| compound | symmetry | method | hole mass (at 12° from the normal to the bc plane) [m_e] | hole mass (at 12° from c) [m_e] |
|---|---|---|---|---|
| (O2)SnF5 | C2 | r2SCAN+rVV10 | 15 | 42 |